V2Ru3Ge2 in R3m by DFT (r2SCAN) => shear modulus 95.2 GPa, elastic modulus (E) 251 GPa, Poisson coefficient 0.32, crystallographic density D_x 9.03 g/cc, bulk modulus (K) 229 GPa, universal elastic anisotropy index 0.11
largely disordered Al on amorphous ZrO2 with 7 O/nm² between them by DFT (r2SCAN) (remark: a learned potential made the glass) => vacuum WF of the gate electrode with the dielectric removed 4.446 eV
stannite-type Cu2HgGeS4 by r2SCAN's bands fitted to HSE06's (with spin-orbit coupling) => bandgap of the input band structure (HSE06 with SOC) 1.17 eV
TiVPt2 in P4/mmm, No. 123 by DFT (r2SCAN) => shear modulus 116 GPa, elastic modulus (E) 294 GPa, Poisson coefficient 0.27, crystallographic density D_x 13.7 g/cc, bulk modulus (K) 215 GPa, universal elastic anisotropy index 0.88
La2NiGe in P21/m, No. 11 by DFT (r2SCAN) => real dielectric function ε_1(633 nm) 3.3, imaginary part of the dielectric function at 633 nm 16
MgZn2Se3 in Cc, No. 9, Se_Zn defect, site 4a at 0.0 0.42 0.0 by hybrid DFT (HSE06) => charge-state transition level (-1/-2) referenced to the VBM 1.99 eV, charge-state transition level (-1/-2) under the CBM 0.80 eV
BaInP in Pnma, No. 62 by r2SCAN+rVV10 => Pugh's ductility index (B/G) 1.58, longitudinal sound velocity 3.97 km/s, shear wave velocity 2.32 km/s, average sound velocity 2.58 km/s, θ_Debye 247 K, glass limit of κ_lat 0.50 W m⁻¹ K⁻¹
Y2Ni3PtIn2 in P3m1, No. 156 by DFT (r2SCAN) => interband ε_2 at 3 eV 7.5, interband ε_2 at 5 eV 7.4
Mg3NiGa3Ge2 in P-62m, No. 189 by DFT (r2SCAN) => L* 84, CIELAB a* 0.00, CIELAB yellow-blue coordinate b* 3, C* 3
ordered Sn0.5Ge0.5O2 in I41md, No. 109, Sb_Ge defect by hybrid DFT (HSE06) => charge-state transition level (+1/0) referenced to the VBM 3.04 eV, charge-state transition level (+1/0) under the CBM 0.01 eV
BaAu2SiTe4 in I-42m by r2SCAN+rVV10 => minimum silicon–tellurium bond distance d_min 2.52 Å, minimum gold–tellurium bond distance d_min 2.82 Å, minimum barium–tellurium bond distance d_min 3.52 Å
ZrTi2Pd4As4 in Pm, No. 6 by DFT (r2SCAN) => mean Zr Bader volume 13.6 Å^3, mean Ti Bader volume 10.8 Å^3, mean Pd Bader volume 18.0 Å^3, mean As Bader volume 20.5 Å^3
CsBa7Zr8O24 in Pm-3m, No. 221 by DFT (r2SCAN) => cell volume per atom 15.0 Å3/atom
Rb2BaO2 in Pbcn, No. 60, (121) facet by DFT (r2SCAN) => γ_surf 0.32 J/m^2
K3HgF7 in Cm, No. 8 by DFT (r2SCAN) => hull distance 44 meV per atom, cohesive energy per atom 2.96 eV/atom, crystallographic density D_x 3.92 g/cc, formation energy E_f calculated with spin–orbit coupling (SOC) -2.134 eV/atom
bixbyite In2O3 in Ia-3 by DFT (r2SCAN) => average linear CTE at 1000 K 8.3 10⁻⁶/K, average linear CTE at 1300 K 8.4 10⁻⁶/K